First-principles data

| Compound | Space group | Case | Functional | Remark | Result | experiment |
|---|---|---|---|---|---|---|
| Ba2TbWO6 | C2/m, #12 | - | r²SCAN+U | - | distance between the nearest tungsten and oxygen atoms 1.92 angstrom; distance between the nearest terbium and oxygen atoms 2.24 angstrom; distance between the nearest barium and oxygen atoms 2.83 angstrom | - |
| LaPt2Ga5 | Immm, #71 | - | r²SCAN | - | volume-specific absorption cross-section σ_abs/V of a small sphere in H₂O (400–700 nm) 14 μm²/μm³; volume-specific absorption cross-section σ_abs/V of a small sphere in H₂O (700–1350 nm) 4.8 μm²/μm³ | - |
| Ti7Nb3 | C2/m | (110) surface, 13.0 Å film | HSE06 | - | D(E) averaged from about 0.2 eV below to about 0.2 eV above E_F 0.947 states/eV per atom | - |
| Au4BiSb | Amm2, #38 | - | r²SCAN | elastically unstable | stiffness matrix element C11 80.5 GPa; stiffness matrix element C12 75.0 GPa; stiffness matrix element C13 55.9 GPa; stiffness matrix element C22 143 GPa; stiffness matrix element C23 71.7 GPa; stiffness matrix element C33 94.4 GPa | - |
| Heusler TiFe2Sn | Fm-3m, #225 | applied [001]–[110] shear of +5.4% | r²SCAN | - | calculated electronic band gap 0.19 eV | - |
| ordered Sn0.125Si0.875C | P-4m2, #115 | - | GFN1-xTB (tight binding) | - | lowest optical phonon frequency at Γ (imaginary shown as negative) 94.43 cm^-1 | - |
| Zr2Cu2Ga | P4/mbm, #127 | - | r²SCAN | - | Zr 4d partial density of states at the Fermi level per eV per Zr atom 1.00; Cu 3d partial density of states at the Fermi level per eV per Cu atom 0.16; Ga 4s partial density of states at the Fermi level per eV per Ga atom 0.017; Ga 4p partial density of states at the Fermi level per eV per Ga atom 0.33 | - |
| hcp Rh | P63/mmc | at 12 GPa | r²SCAN | - | calculated electronic band gap 0.00 eV | Rh (Fm-3m) at ambient pressure: band gap = 0 eV (a metal, no gap) |
| ziesite (copper divanadate) | - | - | r²SCAN+U | - | ΔE_f -1.79 eV/atom | - |
| 12R-Ba4ZrRu3O12 | - | - | r²SCAN | the magnetic order is undecided | site magnetic moment (max.) 1.11 μ_B; magnetisation μ_0M 0.00 T | - |
| YInN | P3m1 | 2 + 2 superlattice | LDA | - | D(E) averaged from about 0.4 eV below to about 0.4 eV above E_F 0.416 states/eV per atom | - |
| NiAs-type PtSn(21-30) surface | P6_3/mmc, #194 | - | r²SCAN | - | E_surf 1.12 J/m² | - |
| BaCu2GeS3Se | P1, #1 | - | PBEsol | - | lowest optical phonon frequency at Γ (imaginary shown as negative) 36.58 cm^-1 | - |
| Ti2Al | Cmcm, #63 | lattice fixed to that of V2Al | PBEsol | - | net magnetization 0.10 μB per atom | - |
| Cr2TeSe2 | Immm, #71 | - | r²SCAN | metallic, and in good metals electrons carry most of the heat | bulk/shear modulus ratio 1.81; longitudinal sound velocity 4.27 km/s; transverse sound velocity 2.41 km/s; average acoustic velocity 2.68 km/s; Debye temperature θ_D 280 K; minimum lattice thermal conductivity κ_min 0.62 W m-1 K-1 | - |
| Ti4Ni4Ge7 | I4/mmm, #139 | - | r²SCAN | - | mean atomic volume 14.0 Å3/atom | - |
| LiAsF6·H2O | Imma, #74 | - | HSE06 | - | calculated electronic band gap 7.10 eV | - |
| AgCu5 | P-62m, #189 | - | r²SCAN | - | ΔE_f 0.08 eV/atom | - |
| manganese(IV) fluoride (MnF4) | I4_1/a, #88 | (101) surface, top layer 2 F (out of 3 F), then F, F (out of 3 F) and Mn | r²SCAN+U | - | E_surf 0.24 J/m² | - |
| BaMg2IrZn | P4/mmm, #123 | - | r²SCAN | - | stiffness matrix element C11 125 GPa; stiffness matrix element C12 15.7 GPa; stiffness matrix element C13 23.2 GPa; stiffness matrix element C33 136 GPa; stiffness matrix element C44 11.7 GPa; stiffness matrix element C66 6.4 GPa | - |
| ZnMnGeO4 | Pnma, #62 | - | HSE06 | - | calculated electronic band gap 2.80 eV | - |
| VW5Al2 | P-4m2, #115 | - | r²SCAN | - | V_zz(V) -0.10 ×10²¹ V/m²; asymmetry parameter η of the V EFG tensor 0.00; unsigned quadrupole coupling constant (QCC) of V 0.121 MHz; highest nuclear quadrupole resonance frequency of vanadium 0.026 MHz; V_zz(Al) -0.52 ×10²¹ V/m²; asymmetry parameter η of the Al EFG tensor 0.84 | - |
| NiN4H6O4 | C2/m, #12 | under 6 GPa pressure | rev-vdW-DF2 | - | electron band mass 1.40 mₑ | - |
| CoMn3Ni4 | P4/mmm | +2.4% uniaxial strain along [110] | MEAM (force field) | not the ground state | lowest optical phonon frequency at Γ (imaginary shown as negative) 65.06 cm^-1 | - |